Calculated properties

compound, space group, method, result
GeBi4Te7, "P-3m1, No. 164", GFN1-xTB (tight binding), unit cell volume (Z = 1) 346.5 Å³
C16H24N2NiO14S2, P-1, r²SCAN+rVV10, unit cell volume 548.1 Å³; number of formula units Z 1
Sc6Ga2AlInN10, "Amm2, No. 38", PET-OMat-S+D3(BJ) (machine-learned potential), unit cell volume 434.8 Å³; number of formula units Z 2; volume per atom 10.87 Å³
Ra3SrTe4, "Cmmm, No. 65", DFT (PBEsol), volume of the conventional unit cell 691.2 Å³; number of atoms in the cell 16; volume per atom 43.20 Å³
KTaWO6, "Ima2, No. 46", DFT (r2SCAN), unit cell volume 565.2 Å³; number of formula units Z 4
Li2CoFeO4, "P2/m, No. 10", r²SCAN+U, cell volume V 68.48 Å³; number of formula units Z 1
As2Te, P-3m1, r²SCAN+D4, unit-cell volume 225.8 Å³; number of formula units Z 3; volume per atom 25.09 Å³
B2 TiRh, -, DFT (PBEsol), cell volume (2 atoms) 28.95 Å³
orthorhombic Sb2S3, -, r²SCAN+D3(BJ), volume of the conventional unit cell (20 atoms) 489.2 Å³; volume per atom 24.46 Å³
Mn5S6, "P-31c, No. 163", DFT (r2SCAN), cell volume V 388.7 Å³; number of formula units Z 2
YZrSb, "I4/mmm, No. 139", r²SCAN+rVV10, conventional cell volume 301.7 Å³; number of atoms in the cell 12
MgYAg, "P-62m, No. 189", DFT (PBEsol), cell volume V 204.5 Å³; number of formula units Z 3
Zr3TiO8, C222, DFT (PBEsol), volume of the conventional unit cell (24 atoms) 323.8 Å³
HfZrN2, "P4/mmm, No. 123", PET-MAD-S 1.6 (machine-learned potential), volume of the conventional unit cell 47.56 Å³; number of formula units Z 1
ZrAgSn, "P6_3mc, No. 186", DFT (r2SCAN), unit cell volume (6 atoms) 124.3 Å³
AlClBr2, P1, MACE-MPA-0+D3(BJ) (machine-learned potential), volume of the unit cell 206.7 Å³; number of atoms in the cell 8